Simulation summary

trigonal Au4MoTe4 in #147 by r2SCAN+rVV10 → unit cell volume (Z = 6) 1519 Å³, volume per atom 28.13 Å³